Task: estimate the DFT-r2SCAN result for MoSrO4 (space group Cmcm) (calculated at 300 K).
Answer: median free path ℓ of the phonons that carry heat 12 nm, median vg of heat-carrying phonons 2.9 km s⁻¹ and median τ of heat-carrying phonons 4.1 ps

Task: estimate the r²SCAN+U result for λ-MnO2 (calculated at 300 K).
Answer: median free path ℓ of the phonons that carry heat 110 nm, median vg of heat-carrying phonons 3.7 km s⁻¹ and median τ of heat-carrying phonons 28 ps

Task: estimate the r²SCAN+rVV10 result for sulvanite-type VCu3Te4 (calculated at 300 K).
Answer: median free path ℓ of the phonons that carry heat 110 nm, median vg of heat-carrying phonons 1.6 km s⁻¹ and median τ of heat-carrying phonons 62 ps

Task: estimate the r²SCAN+rVV10 result for Ge2SbSe3 (space group P21/m) (at 300 K).
Answer: median free path ℓ of the phonons that carry heat 16 nm, median vg of heat-carrying phonons 1.7 km s⁻¹ and median τ of heat-carrying phonons 7.6 ps

Task: estimate the r²SCAN+rVV10 result for SnCsSe2S (space group P-1) (calculated at 300 K).
Answer: median free path ℓ of the phonons that carry heat 17 nm, median vg of heat-carrying phonons 1.6 km s⁻¹ and median τ of heat-carrying phonons 10 ps

Task: estimate the DFT-r2SCAN result for ScNa4SbO6 (space group C2) (calculated at 600 K).
Answer: median free path ℓ of the phonons that carry heat 13 nm, median vg of heat-carrying phonons 3.9 km s⁻¹ and median τ of heat-carrying phonons 3.1 ps

Q: What does r²SCAN+U give for WMnMg2O6 (space group R3) (calculated at 300 K)?
A: The median free path ℓ of the phonons that carry heat is 49 nm, the median vg of heat-carrying phonons is 3.4 km s⁻¹ and the median τ of heat-carrying phonons is 12 ps.

Q: What does r²SCAN+rVV10 give for RbMgScCl6 (space group P-31c) (at 300 K)?
A: The median free path ℓ of the phonons that carry heat is 4.6 nm, the median vg of heat-carrying phonons is 2.0 km s⁻¹ and the median τ of heat-carrying phonons is 2.5 ps.

Task: estimate the r²SCAN+rVV10 result for Sn2ZnCdSb4 (space group I-4) (calculated at 300 K).
Answer: median free path ℓ of the phonons that carry heat 190 nm, median vg of heat-carrying phonons 1.8 km s⁻¹ and median τ of heat-carrying phonons 98 ps

Task: estimate the DFT-r2SCAN result for H-LaBO3 (space group P21/m) (at 300 K).
Answer: median free path ℓ of the phonons that carry heat 9.5 nm, median vg of heat-carrying phonons 2.7 km s⁻¹ and median τ of heat-carrying phonons 3.1 ps

Task: estimate the r²SCAN+U result for Sr2MnAlO5 (space group Ima2) (at 300 K).
Answer: median free path ℓ of the phonons that carry heat 18 nm, median vg of heat-carrying phonons 3.4 km s⁻¹ and median τ of heat-carrying phonons 5.2 ps

Task: estimate the r²SCAN+U result for cubic Cr3B7O13Br (calculated at 600 K).
Answer: median free path ℓ of the phonons that carry heat 29 nm, median vg of heat-carrying phonons 4.4 km s⁻¹ and median τ of heat-carrying phonons 6.8 ps